First-principles data

When AgInTe2 in I-42d is calculated with r²SCANh, the unit cell volume is 542.9 Å³ and the number of atoms in the cell is 16.

When PtNi3Al4 in Cmmm is calculated with HSE06 hybrid DFT, the conventional cell volume is 198.8 Å³, the number of atoms in the cell is 16 and the volume per atom is 12.43 Å³.

We ran DFT (PBEsol) on cubic CsF₃Mn in Pm3̄m, no. 221 (remark: not the ground state) and found that its volume of the conventional unit cell (Z = 1) is 80.36 Å³.

When AsB₂In₂Sb₃ in Cm, no. 8 is calculated with r²SCAN+rVV10, the unit cell volume is 388.5 Å³, the number of formula units Z is 2 and the volume per atom is 24.28 Å³.

We ran r2SCAN meta-GGA on BaBiO₆SrY in F4̄3m, no. 216 and found that its volume of the conventional unit cell is 624.8 Å³, its number of atoms in the cell is 40 and its volume per atom is 15.62 Å³.

When rock-salt TiN in Fm-3m is calculated with r2SCAN meta-GGA, the conventional cell volume is 75.76 Å³ and the number of formula units Z is 4.

When KO₂₅P₂Re₇ in Cm, no. 8 is calculated with r2SCAN meta-GGA, the cell volume V (Z = 2) is 929.6 Å³.

We ran MACE-MPA-0 (machine-learned potential) on MnSe (manganese selenide) in P6₃/mmc, no. 194 (remark: not the ground state) and found that its volume of the unit cell is 80.54 Å³, its number of atoms in the cell is 4 and its volume per atom is 20.14 Å³.

We ran MACE-MPA-0 (machine-learned potential) on C₂Ge₂PbSi₃ in Cm, no. 8 and found that its unit cell volume (Z = 2) is 288.8 Å³.

We ran r2SCAN meta-GGA on HfWIr₂Si₂ (hafnium tungsten iridium silicide) in P2₁/m, no. 11 and found that its unit cell volume is 178.2 Å³ and its number of formula units Z is 2.

We ran r2SCAN meta-GGA on Li2TlBi in Fm-3m and found that its volume of the unit cell (16 atoms) is 366.2 Å³.

We ran r2SCAN meta-GGA on Hg2AsCl2 in P21/c and found that its cell volume V is 528.6 Å³ and its number of formula units Z is 4.